Q: What does our DFT code (PBE, five facets) give for the OsAl (B2) system at a degree of Al richness of 0.8?
A: The mean surface energy is 1.78 J/m², the share of {100} facets is 62.6 %, the spread of the work function is 618 meV and the mean surface stress is -0.676 N/m.

Q: What does VASP (PBEsol) give for Ir3V (L12) at V richness 0?
A: The mean surface energy is 2.50 J/m², the spread of the work function is 110 meV and the mean surface stress is 2.32 N/m.